Computed values

Compound, Space group, Case, Theory, Remark, Result, experiment
Al2Cu2Te3S, C2, electrons as charge carriers, r²SCAN + spin-orbit coupling, -, (S²σ/τ)_max at room temperature subject to abs(S) ≥ 100 μV/K 1.9 ×10¹⁰ W/(m K² s); (S²σ/τ)_max at T = 600 K subject to abs(S) ≥ 100 μV/K 29 ×10¹⁰ W/(m K² s), -
AgGaTe2, I-42d, -, HSE06+D3, -, calculated band-gap energy 1.4 eV, "band gap = 1.32 eV (chalcopyrite, 300 K)"
MgKN3O6, R3, -, SevenNet-0 (machine-learned potential), -, lowest zone-center optical phonon frequency (negative if imaginary) 58.14 cm⁻¹, -
CuNiCa2P2, P-6m2, -, r²SCAN, -, CIELAB lightness 66; a* 0.00; CIELAB b* 3; metric chroma C*_ab 3, -
Bi3Ba2Au8Sb, Pm, -, GGA-PBEsol, -, volume per atom 24 Å3/atom, -
Ag3Pd, I4/mmm, -, r²SCAN, -, bulk resistivity at room temperature 2 micro-ohm cm, -
Mg30NiVO32, P4/mmm, at 300 K, r²SCAN+U, -, Λ_median of heat-carrying phonons 280 nm; v_median of heat-carrying phonons 6.2 km/s; median relaxation time of heat-carrying phonons 48 ps, -
LaAu3Bi, Cmcm, -, r²SCAN, -, magnitude of C_Q(Bi) 257 MHz; highest zero-field quadrupole resonance frequency of the Bi nuclei 40.3 MHz, -
natisite-type TiLi2SiO5, -, -, r²SCAN, has imaginary modes, high-frequency dielectric constant ε_∞ 3.34; refractive index n 1.83; birefringence magnitude 0.055; normal-incidence reflectance below the band gap 0.086; electronic polarizability 9.49 Å³ per formula unit; max. polar LO freq. 1054 cm⁻¹, -
beta-Mo2HfO8, -, "hydrogen interstitial, in the growth that favours it most", r²SCAN with HSE06 band edges, -, E_form (E_F at midgap) -0.24 eV, -
KCsGe2Sb2, P3m1, on the lattice of CsKGe2As2, HSE06+BSE, -, median energy of optical transitions 3.144 eV, -
quartz (SiO2), P3221, defect pair of a sulfur substitutional on oxygen and a sulfur substitutional on oxygen, PBE0, -, (+/2+) double donor level above the valence band 1.97 eV; (0/+) donor level above the valence band 2.64 eV, -